{"compound": "orthorhombic RuTi3", "space_group": "Immm", "method": "DFT-PBEsol", "unit cell volume (8 atoms) [Å³]": 121.7}
{"compound": "orthorhombic AlCoPt", "space_group": "Pnma", "method": "DFT (r2SCAN)", "remark": "doubtful", "cell volume (12 atoms) [Å³]": 161.8, "volume per atom [Å³]": 13.48}
{"compound": "trigonal TiAs2O6H2", "space_group": "P-3", "method": "SCAN+rVV10", "conventional cell volume (Z = 1) [Å³]": 128.6}
{"compound": "tetragonal AlCuAcSi2", "space_group": "I4mm", "method": "DFT (r2SCAN)", "unit cell volume (Z = 2) [Å³]": 194.9}
{"compound": "monoclinic Li2Ge2Te3", "space_group": "C2/m", "method": "DFT (r2SCAN)", "unit cell volume (Z = 2) [Å³]": 401.9}
{"compound": "B2O3-I", "method": "PBE0", "conventional cell volume (15 atoms) [Å³]": 142.5}
{"compound": "rhombohedral InGa4PBi4", "space_group": "R3m", "method": "r2SCAN+SOC", "cell volume V (hexagonal axes, Z = 3) [Å³]": 931.5}
{"compound": "RbUO3", "space_group": "Pm-3m", "method": "hybrid DFT (HSE06)", "unit cell volume [Å³]": 80.42, "number of formula units Z": 1}
{"compound": "hexagonal ZnHf2C", "space_group": "P6_3/mmc", "method": "DFT (r2SCAN)", "volume of the unit cell (Z = 2) [Å³]": 130.2}
{"compound": "FeCo3Ni3", "space_group": "I4mm", "method": "DFT-PBEsol", "volume of the conventional unit cell [Å³]": 147.0, "number of atoms in the cell": 14}
{"compound": "trigonal YLa3S6", "space_group": "P3m1", "method": "GAM", "volume of the conventional unit cell (10 atoms) [Å³]": 268.1, "volume per atom [Å³]": 26.81}
{"compound": "tetragonal MnNiRhTa", "space_group": "I-4m2", "method": "DFT (r2SCAN)", "cell volume V (Z = 2) [Å³]": 111.4}
{"compound": "hexagonal Ag2Co3Tm", "space_group": "P6/mmm", "method": "PET-OMat-S (machine-learned potential)", "volume of the conventional unit cell [Å³]": 96.71, "number of formula units Z": 1}
{"compound": "CrPSe3", "space_group": "Fdd2", "method": "DFT-PBE", "unit cell volume [Å³]": 1870, "number of formula units Z": 16}
{"compound": "monoclinic MgLa3Ca", "space_group": "C2/m", "method": "DFT (r2SCAN)", "unit cell volume (Z = 4) [Å³]": 717.6}
{"compound": "CuAu-ordered GaInSb2", "space_group": "P-4m2", "method": "DFT-PBEsol", "unit cell volume [Å³]": 126.2, "number of formula units Z": 1}
{"compound": "trigonal W6BaBr3Cl11", "space_group": "P31c", "method": "DFT (r2SCAN)", "unit-cell volume [Å³]": 1237, "number of formula units Z": 2}
{"compound": "SiGe", "space_group": "P-6m2", "method": "DFT (r2SCAN)", "unit cell volume [Å³]": 85.76, "number of formula units Z": 2}
{"compound": "AlB2-type ZrB2", "space_group": "P6/mmm", "method": "CHGNet 0.3.0 (machine-learned potential)", "volume of the conventional unit cell (3 atoms) [Å³]": 30.97}
{"compound": "tetragonal AlAg2Cu2", "space_group": "I4/mmm", "method": "DFT-PBEsol", "unit cell volume [Å³]": 140.7, "number of formula units Z": 2, "volume per atom [Å³]": 14.07}
{"compound": "cubic AlNi4Ti3", "space_group": "Im-3m", "method": "DFT-PBE", "unit cell volume (Z = 2) [Å³]": 213.1}
{"compound": "LiBiO3", "space_group": "R-3", "method": "DFT-PBE", "unit cell volume (hexagonal axes) [Å³]": 391.4, "number of atoms in the cell": 30, "volume per atom [Å³]": 13.05}
{"compound": "alpha-WO3", "space_group": "P4/ncc", "method": "PET-OMAD-S (machine-learned potential)", "cell volume V (16 atoms) [Å³]": 218.6}
{"compound": "tetragonal Al5PtW2", "space_group": "P4/mmm", "method": "AM05", "unit cell volume (Z = 1) [Å³]": 119.1}